{"compound": "rhombohedral Sr2La3CoFe4O15", "space_group": "R3m", "method": "r2SCAN+U", "remark": "has imaginary modes", "most negative vibrational frequency of the lattice [cm-1]": -149}
{"compound": "tetragonal MgAl8", "space_group": "I4/mmm", "method": "HSE06", "minimum optical phonon frequency ω_min at the Γ point (imaginary modes negative) [cm-1]": 150.3}
{"compound": "thio-LISICON Li4GeS4", "method": "r²SCAN", "net spin moment [μB/atom]": 0.00}
{"compound": "tetragonal LaCoNiGe2", "space_group": "I-4m2", "method": "r2SCAN + spin-orbit coupling", "orbital moment of Co for c-axis magnetisation [μB]": 0.061, "orbital moment of Ni for c-axis magnetisation [μB]": 0.023, "μ_orb of Co (spins ∥ a) [μB]": 0.066, "μ_orb of Ni (spins ∥ a) [μB]": 0.011}